First-principles data

| formula | space group | system | method | remark | result |
|---|---|---|---|---|---|
| chalcopyrite zinc silicon arsenide | - | silicon self-interstitial (Si_{i}) | r²SCAN with HSE06 band edges | - | transition level above valence band (+2/0) 0.71 eV; transition level below conduction band (+2/0) 1.06 eV; transition level above valence band (0/-1) 1.41 eV; transition level below conduction band (0/-1) 0.35 eV; transition level above valence band (-1/-2) 1.62 eV; transition level below conduction band (-1/-2) 0.14 eV |
| inverse spinel magnesium gallate | Imma, orthorhombic | oxygen vacancy (V_{O}), 8i Wyckoff site with reduced coordinates (0.24, 0.25, 0.0) | DD-RSH-CAM | further charges may be stable | transition level above valence band (+2/+1) 4.16 eV; transition level below conduction band (+2/+1) 1.97 eV; transition level above valence band (+1/0) 4.23 eV; transition level below conduction band (+1/0) 1.91 eV |
| O-Ti glass (33.3 at.% Ti, balance O) | - | substitutional antimony impurity at the titanium site (Sb_{Ti}), site average | HSE06 | this method failed its lab check; a learned potential made the glass | transition level above valence band (+1/0) 3.58 eV; transition level below conduction band (+1/0) 0.66 eV; transition level above valence band (0/-1) 2.56 eV; transition level below conduction band (0/-1) 1.68 eV; transition level above valence band (+1/-1) 3.07 eV; transition level below conduction band (+1/-1) 1.17 eV |
| lanthanum gallium telluride LaGaTe2 | P2_1/m, monoclinic | substitutional nitrogen impurity at the tellurium site (N_{Te}), reduced coordinates (0.7, 0.25, 0.42), position 2e | HSE06 | - | transition level above valence band (0/-1) 0.00 eV; transition level below conduction band (0/-1) 1.52 eV |
| Zn2GeSiN4 | P21 | Al on Ge's site | HSE06 | further charges may be stable | transition level above valence band (0/-1) 0.45 eV; transition level below conduction band (0/-1) 3.71 eV |
| lithium tantalum oxide LiTa3O8 | C2/c, monoclinic | substitutional titanium impurity at the tantalum site (Ti_{Ta}), Wyck. 8f, x/a = 0.24, y/b = 0.09, z/c = 0.75 | HSE06 | further charges may be stable | transition level above valence band (+3/+1) 0.89 eV; transition level below conduction band (+3/+1) 4.09 eV; transition level above valence band (+1/-1) 1.31 eV; transition level below conduction band (+1/-1) 3.67 eV; transition level above valence band (-1/-2) 4.57 eV; transition level below conduction band (-1/-2) 0.41 eV |
| strontium zirconium oxide Sr2Zr3O8 | C2/m, monoclinic | substitutional lithium impurity at the strontium site (Li_{Sr}) | r²SCAN with HSE06 band edges | further charges may be stable | transition level above valence band (0/-1) 1.19 eV; transition level below conduction band (0/-1) 4.31 eV |
| inverse spinel magnesium orthostannate | Imma, orthorhombic | substitutional lithium impurity at the magnesium site (Li_{Mg}), reduced coordinates (0, 0.25, 0.64), position 4e | DD-RSH-CAM | further charges may be stable | transition level above valence band (0/-1) 2.41 eV; transition level below conduction band (0/-1) 3.80 eV |
| Sc2SeS2 | Immm, orthorhombic | hydrogen in an interstitial position (H_{i}) | DD-RSH-CAM | - | transition level above valence band (+1/-1) 2.12 eV; transition level below conduction band (+1/-1) 0.33 eV |
| ZnIn2Se2S2 | P1 | F on S's site, site 1a at 0.62 0.09 0.75 | r²SCAN+rVV10 with HSE06 band edges | further charges may be stable | transition level above valence band (+1/-1) 1.50 eV; transition level below conduction band (+1/-1) 0.68 eV |
| ilmenite-type ZnTiO3 | R-3 | Ti on Zn's site | r²SCAN with HSE06 band edges | further charges may be stable | transition level above valence band (+2/+1) 3.56 eV; transition level below conduction band (+2/+1) 1.21 eV; transition level above valence band (+1/0) 3.94 eV; transition level below conduction band (+1/0) 0.83 eV |
| InAlN2 | I-42d | Ni on In's site | HSE06 | - | transition level above valence band (0/-1) 1.56 eV; transition level below conduction band (0/-1) 0.98 eV |
| calcium thiosilicate (Ca2SiS4) | Pnma, orthorhombic | substitutional lithium impurity at the calcium site (Li_{Ca}), 4a (0, 0, 0) | DD-RSH-CAM | further charges may be stable | transition level above valence band (+1/-1) 1.33 eV; transition level below conduction band (+1/-1) 3.95 eV |
| La2Ti2O7 | P21 | F on O's site, site 2a at 0.4 0.76 0.06 | HSE06 | further charges may be stable | transition level above valence band (+1/0) 4.01 eV; transition level below conduction band (+1/0) 0.55 eV |
| zinc oxide (ZnO) | - | sulfur–nitrogen defect pair (S_{O}–N_{O}) | r2SCAN | N_O–S_O can rearrange into a lower defect | transition level above valence band (+3/+2) -0.71 eV; transition level above valence band (+2/+1) -0.34 eV; transition level above valence band (+1/0) -0.11 eV; transition level above valence band (0/-1) 0.83 eV |
| Cu3Ga3SiSe8 | P-4, tetragonal | substitutional tin impurity at the gallium site (Sn_{Ga}), at (x, y, z) = (0, 0.5, 0.74), Wyckoff 2g | r²SCAN with HSE06 band edges | - | transition level above valence band (+1/0) 1.33 eV; transition level below conduction band (+1/0) 0.65 eV; transition level above valence band (0/-1) 1.63 eV; transition level below conduction band (0/-1) 0.35 eV |
| cadmium beryllium selenide CdBe2Se3 | Fdd2, orthorhombic | hydrogen in an interstitial position (H_{i}) | DD-RSH-CAM | - | transition level above valence band (+1/-1) 1.85 eV; transition level below conduction band (+1/-1) 2.00 eV |
| calcium bismuth oxide CaBi2O4 | C2/c, monoclinic | bismuth vacancy (V_{Bi}), Wyck. 8f, x/a = 0.08, y/b = 0.26, z/c = 0.99 | r²SCAN with HSE06 band edges | further charges may be stable | transition level above valence band (+2/+1) 0.84 eV; transition level below conduction band (+2/+1) 2.83 eV; transition level above valence band (+1/0) 1.20 eV; transition level below conduction band (+1/0) 2.47 eV; transition level above valence band (0/-1) 1.34 eV; transition level below conduction band (0/-1) 2.32 eV |
| SrSi7N10 | Pc, monoclinic | silicon self-interstitial (Si_{i}) | DD-RSH-CAM | - | transition level above valence band (+4/+3) 1.04 eV; transition level below conduction band (+4/+3) 5.29 eV; transition level above valence band (+3/+2) 1.54 eV; transition level below conduction band (+3/+2) 4.80 eV; transition level above valence band (+2/+1) 3.58 eV; transition level below conduction band (+2/+1) 2.75 eV |
| 2H-tungsten diselenide | - | substitutional boron impurity at the tungsten site (B_{W}) | DD-RSH-CAM | further charges may be stable | transition level above valence band (0/-1) 0.64 eV; transition level below conduction band (0/-1) 0.88 eV |
| copper(I) dicyanamide (CuC2N3) | Cmcm, orthorhombic | substitutional zinc impurity at the copper site (Zn_{Cu}) | HSE06 | - | transition level above valence band (+1/0) 2.66 eV; transition level below conduction band (+1/0) 0.74 eV; transition level above valence band (0/-1) 3.01 eV; transition level below conduction band (0/-1) 0.40 eV |
| tricalcium tungstate (Ca3WO6) | R-3, rhombohedral | substitutional chlorine impurity at the oxygen site (Cl_{O}), Wyck. 18f, x/a = 0.03, y/b = 0.19, z/c = 0.4 | r²SCAN with HSE06 band edges | further charges may be stable | transition level above valence band (+1/0) 3.66 eV; transition level below conduction band (+1/0) 1.21 eV |
| C14H14Cl2N4Zn | P2_1, monoclinic | substitutional selenium impurity at the chlorine site (Se_{Cl}), 2a (0.39, 0.02, 0.13) | HSE06 | - | transition level above valence band (+1/0) 0.98 eV; transition level below conduction band (+1/0) 4.30 eV; transition level above valence band (0/-1) 2.91 eV; transition level below conduction band (0/-1) 2.37 eV |
| beta-Ga2O3 | C2/m | C on O's site next to Zr on Ga's site | r2SCAN | C_O–Zr_Ga(+5) has rearranged away from the named sites; C_O–Zr_Ga(+5) may not be converged; C_O–Zr_Ga(+4) has rearranged away from the named sites; C_O–Zr_Ga(+4) may not be converged | transition level above valence band (+5/+4) 0.81 eV |